Computed values

MgAg3 (P63/mmc), on the lattice of PdAg3; HSE06; computed band gap: 0.0 eV
tetragonal SiSe2 (silicon(IV) selenide) (No. 122), silicon on the selenium site; r2SCAN+rVV10 with HSE06 band edges; transition level above valence band (-1/-2): 2.95 eV; transition level below conduction band (-1/-2): 0.32 eV
monoclinic AlMoO4F (No. 15); HSE06; energy of formation: -2.6 eV per atom
dolomite-type CaSn(BO3)2, substitutional nitrogen impurity at the oxygen site; HSE06; transition level above valence band (+2/+1): 1.09 eV; transition level below conduction band (+2/+1): 4.79 eV; transition level above valence band (+1/0): 1.78 eV; transition level below conduction band (+1/0): 4.10 eV; transition level above valence band (0/-1): 3.15 eV; transition level below conduction band (0/-1): 2.73 eV
pyrochlore scandium pyrosilicate; r2SCAN; band edge's slope at 300 K (valence edge at a fixed lattice): 0.18 meV/K; band edge's zero point shift (valence edge at a fixed lattice): 335 meV; band edge's shift at 300 K (valence edge at a fixed lattice): 342 meV
tetragonal K2Ga3 (No. 139), neutral potassium vacancy, 4e site (0, 0, 0.39), under K-rich conditions; r2SCAN; unrelaxed formation energy: 0.94 eV
orthorhombic PdF4 (palladium(IV) fluoride) (No. 43), fluorine self-interstitial; r2SCAN with HSE06 band edges; zero phonon line (hole capture at charge -1): 2.36 eV; emission peak if radiative (hole capture at charge -1): 1.87 eV
Ta2NbWAg2 (Cmmm); HSE06; lowest optical phonon at the zone centre (negative if imaginary): 49.41 cm⁻¹
orthorhombic AgAlTeSe (No. 24); r2SCAN+rVV10; isochoric specific heat at 298 K: 0.273 J/(g K)
triclinic Rb2Ga2O(PO4)2 (No. 2); HSE06; computed band gap: 6.0 eV
FeCoIr (I4mm); r2SCAN; mean Bader charge (Fe): 0.57 e; mean Bader charge (Co): 0.18 e; mean Bader charge (Ir): -0.76 e
AlN (aluminium nitride), substitutional nickel impurity at the aluminum site; DD-RSH-CAM; emission width at 300 K (electron capture at charge 0): 0.67 eV
Ga0.938Mo0.062P (No. 216), substitutionally disordered alloy; r2SCAN; energy of formation: -0.5 eV per atom
LiNbO3-type ZnGeO3 (R3c), O vacancy, in the growth that favours it most; r2SCAN with HSE06 band edges (remark: further charges may be stable); formation energy with Fermi level in mid gap: 0.13 eV
D023-ZrGa3 (I4/mmm), dilute Ta solute; r2SCAN (remark: it replaces Zr); heat of solution at saturation: 0.42 eV; change of volume: -6.2 Å³ per solute atom
monoclinic La2CoCuZn (No. 11); r2SCAN; field gradient Vzz (Co): -6.81 ×10²¹ V/m²; field gradient's asymmetry (Co): 0.51; quadrupole coupling size (Co): 69.1 MHz; highest NQR line (Co): 14.4 MHz; field gradient Vzz (Cu): 3.59 ×10²¹ V/m²; field gradient's asymmetry (Cu): 0.59